Calculated properties

| Formula | Space group | Method | Unit cell volume (16 atoms) [Å³] |
|---|---|---|---|
| monoclinic ordered ZnSnSb1.5P0.5 | C2, monoclinic | r²SCAN+rVV10 | 457.9 |